Calculated properties

Crystal; Symmetry; experiment; Functional; Remark; Result
amorphous Co62P24Si6Y8; -; -; DFT-r2SCAN; a learned potential made the glass; "density (d) 7.098 g/cm3; formation energy relative to the pure elements -0.390 eV per atom"
monoclinic RaLaCo2O5; C2/m; -; r²SCAN+U; -; "theoretical density 7.39 g/cm3; ΔHf (incl. SOC) -2.322 eV per atom"
hexagonal CaS; P6_3/mmc; "CaS (Fm-3m): cohesive energy 224.1 kcal/mol; CaS (oldhamite, Fm-3m): density 2.59 g/cm³ (calculated from X-ray cell)"; DFT-r2SCAN; -; "theoretical density 2.59 g/cm3; E_hull (compound itself excluded from the hull) 17 meV/atom; cohesive energy per atom 4.96 eV per atom"
monoclinic Sn5Se6; C2/m; -; r²SCAN+rVV10; -; "theoretical density 5.93 g/cm3; E_hull (compound itself excluded from the hull) 49 meV/atom; cohesive energy per atom 3.47 eV per atom; density of states at the Fermi level 0.38 per eV per atom"